With DFT (PBEsol), we obtain for Y3AuNiCuAl3 [P-6] a lowest zone-centre optic mode frequency (negative when imaginary) of 95.07 cm^-1, a phonon-induced electrical resistivity parallel to the basal plane at 300 K of 47.33 micro-ohm cm, a c-axis electron-phonon resistivity at 300 K of 28.37 micro-ohm cm, a λ_ep of 0.410 and a mean free path l_e of conduction electrons at 300 K of 4.353 nm.
With PET-OMat-S (machine-learned potential), we obtain for orthorhombic Ni5Si [Cmmm] (remark: without LO-TO splitting) a maximum zone-center phonon frequency (no LO-TO splitting) of 319 cm^-1.
With r²SCAN+rVV10 with HSE06 band edges, we obtain for trigonal Si3N4(10-10) on a rhombohedral ZnSnF6(01-12) substrate a valence band offset E_v(Si3N4) − E_v(ZnSnF6) of 2.38 eV and a conduction band offset E_c(Si3N4) − E_c(ZnSnF6) of 2.19 eV.
Calculations on trigonal Al2Au2AgLa [P-3m1] with DFT (r2SCAN) yield an interband imaginary permittivity ε″ at 0.5 eV of 46, an interband imaginary permittivity ε″ at 0.75 eV of 50, an interband imaginary permittivity ε″ at 1 eV of 25, an interband imaginary permittivity ε″ at 1.25 eV of 19, an interband imaginary permittivity ε″ at 1.5 eV of 19 and an interband imaginary permittivity ε″ at 2 eV of 15.